Simulation summary

L12 Ni3Ga | DFT-PBEsol | unit cell volume (4 atoms): 43.96 Å³
hexagonal Sc3FeGa3Ge2 (P-62m) | SevenNet-l3i5 (machine-learned potential) | unit cell volume: 154.0 Å³ | number of atoms in the cell: 9
Ba2Sr2Cd4Si3Ge (I4mm) | DFT-r2SCAN | unit cell volume (24 atoms): 657.0 Å³
tetragonal LuZr3 (P4/mmm) | DFT-PBEsol | unit cell volume (4 atoms): 93.31 Å³
trigonal Mg2HgAs2 (P3m1) | DFT-HSE06 | unit cell volume (5 atoms): 108.4 Å³ | volume per atom: 21.68 Å³
tetragonal FrRb2TaO4 (I-42m) | PET-MAD-S 1.6 (machine-learned potential) | unit cell volume (16 atoms): 383.4 Å³
orthorhombic LaY2NbO7 (Cmcm) | DFT-PBE | unit cell volume (Z = 4): 609.8 Å³
rhombohedral CsNa2P (R-3m) | PET-OMat-S (machine-learned potential) | unit cell volume (hexagonal axes, 12 atoms): 405.8 Å³
monoclinic ordered Ta0.5Nb0.5As0.5P0.5 (Pc) | DFT-PBEsol | unit cell volume (8 atoms): 130.4 Å³
DyNiP (P63/mmc) | DFT-PBE | unit cell volume: 202.3 Å³ | number of formula units Z: 4
Y2CoS (P21/m) | DFT-r2SCAN | unit cell volume (8 atoms): 170.3 Å³
rhombohedral ordered Cd0.25Hg0.75S0.5Te0.5 (R3m) | Stillinger-Weber (force field) | unit cell volume (hexagonal axes, 24 atoms): 698.5 Å³
orthorhombic FePt5 (Cmmm) | PET-OMat-S (machine-learned potential) | unit cell volume: 181.6 Å³ | number of formula units Z: 2
rhombohedral YNiAuZn (R3m) | DFT-PBEsol | unit cell volume (hexagonal axes): 214.0 Å³ | number of atoms in the cell: 12
NbAgCo4 (F-43m) | BEEF-vdW (remark: doubtful) | unit cell volume (Z = 4): 311.9 Å³
tetragonal NiCo2Ge2 (P4/mbm) | MACE-MPA-0 (machine-learned potential) | unit cell volume: 122.0 Å³ | number of formula units Z: 2
β-Al2TiO5 (Cmcm) | MACE-MPA-0 (machine-learned potential) | unit cell volume: 335.6 Å³ | number of atoms in the cell: 32
C6H2O4Cl2 (P21/c) | r2SCAN+D4 | unit cell volume: 341.9 Å³ | number of formula units Z: 2
tetragonal Ba2HFCl2 (P-4m2) | HSE12 | unit cell volume: 139.9 Å³ | number of atoms in the cell: 6 | volume per atom: 23.32 Å³
tetragonal PdB (I4/mmm) | DFT-r2SCAN | unit cell volume (8 atoms): 107.3 Å³
orthorhombic HfFeCu2 (Pmmn) | DFT-r2SCAN | unit cell volume: 111.0 Å³ | number of formula units Z: 2
monoclinic Li2Mg3PuO6 (C2/m) | DFT-r2SCAN | unit cell volume (Z = 2): 246.5 Å³
trigonal K4Au6S5 (P31m) | DFT-PBEsol | unit cell volume: 412.5 Å³ | number of formula units Z: 1
In3Ga4Sb3As4 (R3m) | DFT-r2SCAN | unit cell volume (hexagonal axes, 42 atoms): 1171 Å³ | volume per atom: 27.88 Å³